Task: estimate the diffusion Monte Carlo on cohesion (with LDA's fixed nodes, against r²SCAN+rVV10) result for tellurium diiodide (TeI2) [P4_2/mnm, tetragonal].
Answer: ΔE_coh (DMC − DFT) -0.15 eV/atom

Task: estimate the r2SCAN result for Rh2Si [Pnma].
Answer: EFG V_zz (Si) 2.01 ×10²¹ V/m² and η of the EFG at Si 0.41

Q: What does PBEsol give for In2AlP2As [I4/mmm, tetragonal]?
A: The volume is 19.6 Å³/atom.

Task: estimate the r²SCAN with spin–orbit coupling result for Ti2FeRh [Fm-3m, cubic].
Answer: μ₀M_spin 0.18 T

Q: What does r²SCAN+rVV10 shifted to the HSE06 gap give for RbScSnCl6 [P312, trigonal]?
A: The refractive index in the long-wavelength limit is 1.81, the clamped-ion dielectric permittivity ε(∞) is 3.26, the real refractive index (589 nm) is 1.86, the long-wavelength Δn is 0.083, the birefringence at 589 nm is 0.105 and the reciprocal dispersive power is 19.

Task: estimate the HSE06 result for CsMnInCl4 [P2_1/m, monoclinic].
Answer: maximum magnitude of the atomic-sphere moment μ(Mn) 4.30 Bohr magnetons

Q: What does r²SCAN with HSE06 band edges give for Sn(Zn) in CZTSe (Cu2ZnSnSe4) [I-42m, tetragonal] (under the most favorable growth conditions for the defect) (remark: further charges may be stable)?
A: The defect formation energy E^f for a mid-gap Fermi level is 0.85 eV.

Task: estimate the r2SCAN result for LaScMgZn [P4mm].
Answer: 11 component of the elastic stiffness tensor in Voigt notation 63.1 GPa, 12 component of the elastic stiffness tensor in Voigt notation 38.6 GPa, 13 component of the elastic stiffness tensor in Voigt notation 41.0 GPa, 33 component of the elastic stiffness tensor in Voigt notation 63.4 GPa, 44 component of the elastic stiffness tensor in Voigt notation 37.2 GPa and 66 component of the elastic stiffness tensor in Voigt notation 44.0 GPa

Task: estimate the r2SCAN result for CePdSn [Pnma].
Answer: ΔE_f -0.93 eV/atom

Q: What does HSE06 give for Tm2NiAs2 [P63/mmc] (remark: 4f levels left out)?
A: The theoretical energy gap is 0.00 eV.

Q: What does r2SCAN give for SrCu5Zn7 [Imm2, orthorhombic]?
A: The Drude plasma frequency is 5.22 eV, the root mean square (RMS) electron velocity on the Fermi surface is 6.48 ×10⁵ m/s, the ρλ is 12.9 ×10⁻¹⁶ Ω m², the minimum unscreened plasma frequency is 5.15 eV, the maximum plasma frequency is 5.37 eV and the best-axis ρλ is 12.4 ×10⁻¹⁶ Ω m².

Q: What does r²SCAN shifted to the HSE06 gap give for Ca5V3O13 [P63/m]?
A: The ordinary refractive index at 589 nm is 1.93 and the refractive index at 589 nm for light polarized along c is 1.90.

Q: What does r2SCAN give for CoCuSb2 [P-3m1]?
A: The Co 3d orbital occupancy per atom is 8.1, the mean energy of the filled cobalt 3d states measured from the Fermi level is -1.65 eV, the Cu 3d orbital occupancy per atom is 9.7, the mean energy of the filled copper 3d states measured from the Fermi level is -3.44 eV, the Sb 5s orbital occupancy per atom is 1.7 and the mean energy of the filled antimony 5s states measured from the Fermi level is -9.75 eV.

Task: estimate the r2SCAN result for Na5ReO6 [C2/m].
Answer: effective mass of electrons at an angle of 2° to the normal of the (100) plane 1.8 m₀, electron effective mass m_e* along the b direction 1.9 m₀ and electron effective mass m_e* at 2° from c 2.9 m₀

Q: What does r2SCAN give for NaTiO(AsO4) [P2_1/c, monoclinic]?
A: The electron DOS mass m_de is 1.6 m₀, the CB effective density of states at 300 K is 4.9e+19 cm⁻³, the energy difference between the first and second conduction bands is 0.20 eV, the hole eff. mass is 5.1 m₀, the valence band DOS mass is 13 m₀ and the effective density of states for holes at T = 300 K is 1.2e+21 cm⁻³.

Q: What does r2SCAN give for TiNb2P [Cmcm, orthorhombic]?
A: The Re ε_r at 633 nm wavelength is 5.4 and the imaginary part of the relative permittivity at 633 nm is 25.

Task: estimate the r2SCAN result for the (11-1) surface of Ag4AsPS6 [Cm].
Answer: surface formation energy 0.22 J m-2

Q: What does r2SCAN give for lithium superoxide (LiO2) [P2_1/c, monoclinic]?
A: The net magnetization is 0.33 μ_B/atom.

Task: estimate the r²SCAN with spin–orbit coupling result for MgPt3O6 [Cmmm, orthorhombic] (remark: The undoped crystal's own electrons and holes change the coefficient by 10 μV/K or more up to 10¹⁹ per cm³ at 600 K and up to 10²⁰ at 900 K, and the second set's often at heavier doping and lower temperature too. Those values hang on the gap, and on giving electrons and holes the same relaxation time. r2SCAN usually makes a gap too narrow. HSE06 gives these bands a gap of 1.21 eV).
Answer: S_undoped(300 K) 623 μV/K, S_undoped(600 K) 332 μV/K and S_undoped(900 K) 231 μV/K

Task: estimate the r2SCAN result for V2Pd8Zn [C2/m, monoclinic].
Answer: density of states at the Fermi level 0.70 per eV per atom

Q: What does r2SCAN give for Sc6RhSb2 [P-62m, hexagonal]?
A: The DOS(E_F) (with SOC) is 0.57 per eV per atom.

Task: estimate the r²SCAN with spin–orbit coupling result for electron carriers in CaBi2O5 [Cmcm, orthorhombic] (remark: The undoped crystal's own electrons and holes change the coefficient by 10 μV/K or more up to 10²¹ per cm³ at 300 K, up to 10²¹ at 600 K and up to 10²¹ at 900 K, and the second set's often at heavier doping and lower temperature too. Those values hang on the overlap, and on giving electrons and holes the same relaxation time. r2SCAN can close a real gap. HSE06 gives these bands no gap).
Answer: thermopower at 900 K for a doping level of 1e+18 cm⁻³ -6 μV/K, thermopower at 900 K for a doping level of 1e+19 cm⁻³ -6 μV/K, thermopower at 900 K for a doping level of 1e+20 cm⁻³ -6 μV/K and thermopower at 900 K for a doping level of 1e+21 cm⁻³ -2 μV/K

Task: estimate the PBEsol on HSE06 bands with spin–orbit coupling result for Si2GeSn [Fmm2, orthorhombic] (external pressure of 3 GPa) (remark: doubtful).
Answer: directionally averaged electron mobility at 300 K 2868 cm²/Vs

Q: What does r²SCAN+rVV10 give for Ag2MgGeTe4 [I-42m]?
A: The electron effective mass in the ab plane is 0.12 m₀ and the m_e*[001] is 0.15 m₀.

Task: estimate the r²SCAN+U result for Mn3Nb(PO4)6 [R3, rhombohedral].
Answer: EFG V_zz (Nb) 0.04 ×10²¹ V/m², η of the EFG at Nb 0.00, absolute value of eQV_zz/h at the niobium nucleus 0.340 MHz and highest-frequency Nb NQR line 0.057 MHz

Q: What does r2SCAN give for NiIr2Pt [Pmm2, orthorhombic]?
A: The magnetic polarization J is 0.15 T and the spin polarization P at the Fermi energy is -5 %.

Q: What does r²SCAN+rVV10 give for Pa2PI2 [P-3m1, trigonal]?
A: The mean energy of the filled iodine 5p states measured from the Fermi level is -4.48 eV.

Task: estimate the r²SCAN+rVV10 shifted to the HSE06 gap result for Rb4Ag2BiSb [Amm2, orthorhombic].
Answer: RI at 589 nm (along a) 3.77, refractive index along the b axis at 589 nm 3.11 and refractive index at 589 nm for light polarized along c 4.11

Q: What does r2SCAN give for MnPd2Pt9 [P4/mmm, tetragonal]?
A: The mean Bader basin volume V_Bader of Mn is 9.4 Å³, the mean Bader basin volume V_Bader of Pd is 13.5 Å³ and the mean Bader basin volume V_Bader of Pt is 16.1 Å³.

Q: What does r2SCAN give for Ag2Zn(CO3)2 [C2/m, monoclinic]?
A: The mass density is 5.44 g/cc.

Q: What does r²SCAN+U give for HgInNpI6 [P312, trigonal]?
A: The Np 5f orbital occupancy per atom is 4.2, the occupied Np 5f band centre relative to the VBM is -0.64 eV, the I 5p orbital occupancy per atom is 5.2 and the occupied I 5p band centre relative to the VBM is -1.81 eV.

Q: What does r2SCAN give for Hf2PtGa2 [P4/mbm, tetragonal]?
A: The DOS(E_F) (with SOC) is 0.26 per eV per atom.